Computed values

formula & space group & functional & remark & ΔEf [eV atom⁻¹] & experimental value \\
\hline
2H-SnS2 & P-3m1 & r2SCAN+rVV10 & - & -0.52 & formation enthalpy -36.7 kcal/mol (berndtite) \\
In2Te & Cmcm & optB86b-vdW & doubtful: it includes the strain energy of another functional's geometry & -0.18 & In2Te (phase not stated): formation enthalpy -19.1 kcal/mol (298 K) \\